Computed values

Within PBEsol, K2Sb2SSe3 in P1 is found to have a unit cell volume of 249.9 Å³, a number of atoms in the cell of 8 and a volume per atom of 31.23 Å³.

HfSiO4 in P21/c was studied in PBE, where its volume of the unit cell equals 122.2 Å³, its number of formula units Z equals 2 and its volume per atom equals 10.18 Å³.

Within PBE, Al2 N7 Sc4 Y1 in I4mm, tetragonal is found to have a unit cell volume (28 atoms) of 318.6 Å³.

Ga4 In2 P5 Sb1 in Cm, monoclinic was studied in PBEsol, where its cell volume V (24 atoms) equals 551.7 Å³.